Ag2AuSnS4 (I-42m) by DFT (r2SCAN) => position of the reflectivity dip 480 nm, dip reflectivity R_dip 16 %